Task: estimate the r²SCAN result for Pu2N2F (space group C2/m).
Answer: cohesive energy 5.54 eV/atom, density 11.53 g/cm³ and formation energy with spin-orbit coupling -2.183 eV/atom

Task: estimate the AFQMC result for CsGaH4 (space group F-43m).
Answer: cohesive energy 2.459 eV/atom

Task: estimate the AFQMC result for trigonal CaAg<sub>2</sub>S<sub>2</sub> (space group P-3m1).
Answer: cohesive energy 3.694 eV/atom

Q: What does r²SCAN give for orthorhombic NpV<sub>2</sub>PoO<sub>8</sub> (space group Imm2)?
A: The cohesive energy is 5.67 eV/atom, the density is 6.64 g/cm³ and the formation energy with spin-orbit coupling is -2.397 eV/atom.

Q: What does r²SCAN give for cubic RaNp<sub>2</sub>N<sub>4</sub> (space group Fd-3m)?
A: The cohesive energy is 5.47 eV/atom and the formation energy with spin-orbit coupling is -1.319 eV/atom.

Q: What does r²SCAN give for La2Y3 (space group R-3m)?
A: The cohesive energy is 4.02 eV/atom and the density is 5.15 g/cm³.